{"formula": "lithium titanium fluoride (LiTiF5)", "sg": "C2/c", "xc": "r2SCAN", "electrons per atom (filled shells, Ti 3d)": 1.7, "band centre from the valence band top (filled shells, Ti 3d) [eV]": -2.82, "electrons per atom (filled shells, F 2p)": 5.6, "band centre from the valence band top (filled shells, F 2p) [eV]": -1.63}
{"formula": "lanthanum magnesium palladium antimonide (La2MgPd3Sb4)", "sg": "P-4m2", "xc": "r2SCAN", "electrons per atom (filled shells, Sb 5s)": 1.6, "band centre from the Fermi level (filled shells, Sb 5s) [eV]": -9.99, "electrons per atom (filled shells, Sb 5p)": 3.7, "band centre from the Fermi level (filled shells, Sb 5p) [eV]": -3.59}
{"formula": "La-Ru-In compound La3RuIn", "sg": "P21/m", "xc": "r2SCAN", "electrons per atom (filled shells, In 5s)": 1.2, "band centre from the Fermi level (filled shells, In 5s) [eV]": -5.45, "electrons per atom (filled shells, In 5p)": 2.3, "band centre from the Fermi level (filled shells, In 5p) [eV]": -1.34}
{"formula": "strontium palladium arsenide (Sr3Pd4As4)", "sg": "Pmmm", "xc": "r2SCAN", "electrons per atom (filled shells, Pd 4d)": 9.4, "band centre from the Fermi level (filled shells, Pd 4d) [eV]": -3.01, "electrons per atom (filled shells, As 4s)": 1.7, "band centre from the Fermi level (filled shells, As 4s) [eV]": -11.27, "electrons per atom (filled shells, As 4p)": 4.0, "band centre from the Fermi level (filled shells, As 4p) [eV]": -3.21}
{"formula": "Pa2SI8", "sg": "C2/m", "xc": "r2SCAN+rVV10", "electrons per atom (filled shells, Pa 6d)": 2.8, "electrons per atom (filled shells, Pa 5f)": 1.7, "band centre from the valence band top (filled shells, Pa 5f) [eV]": -1.16, "electrons per atom (filled shells, S 3p)": 4.3, "band centre from the valence band top (filled shells, S 3p) [eV]": -2.02, "electrons per atom (filled shells, I 5p)": 5.1}
{"formula": "platinum aluminum tantalum oxide (PtAlTaO6)", "sg": "P42nm", "xc": "r2SCAN", "electrons per atom (filled shells, O 2p)": 5.0, "band centre from the valence band top (filled shells, O 2p) [eV]": -3.70}
{"formula": "vanadium copper silicide (VCuSi)", "sg": "Pnma", "xc": "r2SCAN", "electrons per atom (filled shells, V 3d)": 4.1, "band centre from the Fermi level (filled shells, V 3d) [eV]": -1.93, "electrons per atom (filled shells, Cu 3d)": 9.7, "band centre from the Fermi level (filled shells, Cu 3d) [eV]": -4.33, "electrons per atom (filled shells, Si 3p)": 3.3, "band centre from the Fermi level (filled shells, Si 3p) [eV]": -4.19}
{"formula": "RbBa2BiO", "sg": "P4/mmm", "xc": "r2SCAN+rVV10", "electrons per atom (filled shells, Bi 6p)": 4.8, "band centre from the valence band top (filled shells, Bi 6p) [eV]": -1.04, "electrons per atom (filled shells, O 2p)": 5.4, "band centre from the valence band top (filled shells, O 2p) [eV]": -2.47}
{"formula": "Ca-Sc-In compound Ca4ScIn5", "sg": "P4/mmm", "xc": "r2SCAN", "electrons per atom (filled shells, Sc 3d)": 1.8, "band centre from the Fermi level (filled shells, Sc 3d) [eV]": -1.61, "electrons per atom (filled shells, In 5s)": 1.5, "band centre from the Fermi level (filled shells, In 5s) [eV]": -5.42, "electrons per atom (filled shells, In 5p)": 2.7, "band centre from the Fermi level (filled shells, In 5p) [eV]": -1.81}
{"formula": "Sr2Te2S5", "sg": "P-1", "xc": "r2SCAN+rVV10", "electrons per atom (filled shells, Te 5s)": 1.8, "band centre from the valence band top (filled shells, Te 5s) [eV]": -11.94, "electrons per atom (filled shells, Te 5p)": 3.5, "electrons per atom (filled shells, S 3p)": 4.8, "band centre from the valence band top (filled shells, S 3p) [eV]": -2.75}
{"formula": "potassium terbium dysprosium oxide (K3Tb2DyO6)", "sg": "C2/m", "xc": "r2SCAN", "electrons per atom (filled shells, O 2p)": 5.0, "band centre from the valence band top (filled shells, O 2p) [eV]": -1.05}
{"formula": "Mn-Pd-Al compound MnPd5Al", "sg": "P4/mmm", "xc": "r2SCAN", "electrons per atom (filled shells, Mn 3d)": 5.4, "band centre from the Fermi level (filled shells, Mn 3d) [eV]": -2.96, "electrons per atom (filled shells, Pd 4d)": 9.4, "band centre from the Fermi level (filled shells, Pd 4d) [eV]": -2.61, "electrons per atom (filled shells, Al 3p)": 1.9, "band centre from the Fermi level (filled shells, Al 3p) [eV]": -3.32}